Computed values

## orthorhombic SmTiO2N (Pmc2_1)
r2SCANh results
remark: 4f levels left out
computed bandgap: 2.63 eV